DFT results

## LiNa5Cl3Br3 [P1]
r2SCAN+rVV10 results
cell volume (12 atoms): 355.1 Å³

## HfLa3Se6 [Pnnm]
r2SCAN+rVV10 results
unit cell volume (40 atoms): 1045 Å³

## Mo5ZrN6 [C2/m]
r2SCAN+rVV10 results
unit cell volume: 249.2 Å³
number of atoms in the cell: 24

## MoTiTe4 [C2/m]
rev-vdW-DF2 results
unit cell volume (24 atoms): 622.7 Å³